DFT results

molybdenum tribromide (MoBr3) (Fddd, orthorhombic) | r2SCAN+U+rVV10 | energetic preference for ferromagnetism over the lowest-lying alternative ordering -2 meV per magnetic atom